Computed values

PaZn2I8 (C2/m, No. 12) by r²SCAN+rVV10 -> abs(m_spin) on Pa (SOC) 0.94 μ_B
Ta3NpBa4O12 (Im-3m, No. 229) by r2SCAN -> abs(m_spin) on Np (SOC) 2.46 μ_B
PuGaPbO5 (C2/c, No. 15) by r²SCAN+U -> abs(m_spin) on Pu (SOC) 2.59 μ_B, net spin moment with SOC 2.84 μB per formula unit